Simulation summary

Sm3AgSiS7 (P63) was studied in DFT (r2SCAN), where its vibrational entropy S_vib at T = 50 K equals 38 J/(mol K), its vibrational entropy S_vib at T = 100 K equals 120 J/(mol K), its vibrational entropy S_vib at T = 200 K equals 263 J/(mol K), its vibrational entropy S_vib at T = 298 K equals 365 J/(mol K), its vibrational entropy S_vib at T = 600 K equals 562 J/(mol K) and its vibrational entropy S_vib at T = 1000 K equals 713 J/(mol K).
ZrSe2 (P2_1/m) was studied in DFT (PBEsol), where its min. optical phonon freq. at Γ (imag. as negative) equals 77.98 cm⁻¹, its orientation-averaged linear thermal expansion coefficient αL(300 K) equals 10.09 10⁻⁶/K, its Gruneisen gamma at 300 K equals 1.167, its Cp at 300 K equals 71.91 J/(mol K) and its S at 298.15 K equals 106.41 J/(mol K).
CeHf7O16 (P-1) was studied in DFT (r2SCAN), where its vibrational entropy S_vib at T = 50 K equals 29 J/(mol K), its vibrational entropy S_vib at T = 100 K equals 115 J/(mol K), its vibrational entropy S_vib at T = 200 K equals 305 J/(mol K), its vibrational entropy S_vib at T = 298 K equals 468 J/(mol K), its vibrational entropy S_vib at T = 600 K equals 828 J/(mol K) and its vibrational entropy S_vib at T = 1000 K equals 1121 J/(mol K).
TaS (P-6m2) was studied in DFT (r2SCAN), where its min. optical phonon freq. at Γ (imag. as negative) equals 339.1 cm⁻¹, its orientation-averaged linear thermal expansion coefficient αL(300 K) equals 8.658 10⁻⁶/K, its in-plane (⊥ c) coefficient of linear thermal expansion at 300 K equals 3.976 10⁻⁶/K, its linear thermal expansion coefficient parallel to the c axis at 300 K equals 18.02 10⁻⁶/K, its Gruneisen gamma at 300 K equals 2.207 and its Cp at 300 K equals 46.10 J/(mol K).